Calculations on the löllingite-type RuAs2 (101) surface (outermost layer As, subsurface Ru) with r2SCAN yield a directionally averaged tensile surface stress of 0.4 N/m. Calculations on the La2Rh3Si5 (010) surface in Ibam (slab: large) with r2SCAN yield a *CO adsorption energy ΔE from r2SCAN of -1.218 eV. Calculations on SrCa(O2)2 in C2 with r2SCAN (remark: signs depend on the cell's orientation) yield an e34 coefficient of -0.01 C m⁻² and an e36 coefficient of -0.03 C m⁻². With PBEsol, we obtain for ScPtNiCu in Pmmm a bulk modulus B0 of 174 GPa.